{"compound": "Hf6ON2", "space_group": "P-31m", "method": "r2SCAN", "E_above_hull [meV/atom]": 44, "atomisation energy per atom [eV/atom]": 7.14, "total DOS at the Fermi energy [per eV per atom]": 0.65, "bare Sommerfeld coefficient [mJ/(mol K²)]": 13.68, "crystal density [g/cm^3]": 13.46, "formation energy per atom including spin-orbit coupling [eV/atom]": -1.517}
{"compound": "ScMg2Pt", "space_group": "F-43m", "method": "r2SCAN", "E_above_hull [meV/atom]": 75, "atomisation energy per atom [eV/atom]": 3.92, "total DOS at the Fermi energy [per eV per atom]": 0.68, "bare Sommerfeld coefficient [mJ/(mol K²)]": 6.44, "crystal density [g/cm^3]": 6.59, "formation energy per atom including spin-orbit coupling [eV/atom]": -0.633}
{"compound": "ZrRuAs", "space_group": "P-62m", "method": "r2SCAN", "E_above_hull [meV/atom]": 7, "atomisation energy per atom [eV/atom]": 5.90, "total DOS at the Fermi energy [per eV per atom]": 0.79, "bare Sommerfeld coefficient [mJ/(mol K²)]": 5.61, "crystal density [g/cm^3]": 9.01}
{"compound": "Cs3PbNp3S8", "space_group": "R-3m", "method": "r²SCAN+rVV10", "E_above_hull [meV/atom]": 16, "atomisation energy per atom [eV/atom]": 4.66, "total DOS at the Fermi energy [per eV per atom]": 0.30, "bare Sommerfeld coefficient [mJ/(mol K²)]": 10.5, "crystal density [g/cm^3]": 5.54, "formation energy per atom including spin-orbit coupling [eV/atom]": -1.644}
{"compound": "VCrB3", "space_group": "Cmcm", "method": "r2SCAN", "E_above_hull [meV/atom]": 61, "atomisation energy per atom [eV/atom]": 5.93, "total DOS at the Fermi energy [per eV per atom]": 0.32, "bare Sommerfeld coefficient [mJ/(mol K²)]": 3.75, "crystal density [g/cm^3]": 5.48}
{"compound": "Zr3FeZn2", "space_group": "P4/mmm", "method": "r2SCAN", "E_above_hull [meV/atom]": 32, "atomisation energy per atom [eV/atom]": 4.35, "total DOS at the Fermi energy [per eV per atom]": 0.58, "bare Sommerfeld coefficient [mJ/(mol K²)]": 8.16, "crystal density [g/cm^3]": 7.16}
{"compound": "Ba2Zn4GaSn3", "space_group": "P-4m2", "method": "r2SCAN", "E_above_hull [meV/atom]": 13, "atomisation energy per atom [eV/atom]": 2.71, "total DOS at the Fermi energy [per eV per atom]": 0.31, "bare Sommerfeld coefficient [mJ/(mol K²)]": 7.2, "crystal density [g/cm^3]": 6.48, "formation energy per atom including spin-orbit coupling [eV/atom]": -0.452}
{"compound": "Sr2YRh4Sn3", "space_group": "P-4m2", "method": "r2SCAN", "E_above_hull [meV/atom]": 19, "atomisation energy per atom [eV/atom]": 4.66, "total DOS at the Fermi energy [per eV per atom]": 0.48, "bare Sommerfeld coefficient [mJ/(mol K²)]": 11.2, "crystal density [g/cm^3]": 7.50, "formation energy per atom including spin-orbit coupling [eV/atom]": -0.729}
{"compound": "Mg3MnAu12", "space_group": "P4/mmm", "method": "r2SCAN", "E_above_hull [meV/atom]": 27, "atomisation energy per atom [eV/atom]": 3.43, "total DOS at the Fermi energy [per eV per atom]": 0.28, "bare Sommerfeld coefficient [mJ/(mol K²)]": 10.7, "crystal density [g/cm^3]": 15, "formation energy per atom including spin-orbit coupling [eV/atom]": -0.351}
{"compound": "MgTi4SnC2", "space_group": "P-6m2", "method": "r2SCAN", "E_above_hull [meV/atom]": 35, "atomisation energy per atom [eV/atom]": 5.54, "total DOS at the Fermi energy [per eV per atom]": 0.35, "bare Sommerfeld coefficient [mJ/(mol K²)]": 6.64, "crystal density [g/cm^3]": 4.90, "formation energy per atom including spin-orbit coupling [eV/atom]": -0.671}
{"compound": "CaRhAs2", "space_group": "P4/nmm", "method": "r2SCAN", "E_above_hull [meV/atom]": 70, "atomisation energy per atom [eV/atom]": 4.18, "total DOS at the Fermi energy [per eV per atom]": 0.51, "bare Sommerfeld coefficient [mJ/(mol K²)]": 4.80, "crystal density [g/cm^3]": 6.05}
{"compound": "SrCoIrP2", "space_group": "I-4m2", "method": "r2SCAN", "E_above_hull [meV/atom]": 71, "atomisation energy per atom [eV/atom]": 4.95, "total DOS at the Fermi energy [per eV per atom]": 0.44, "bare Sommerfeld coefficient [mJ/(mol K²)]": 5.20, "crystal density [g/cm^3]": 7.58, "formation energy per atom including spin-orbit coupling [eV/atom]": -0.864}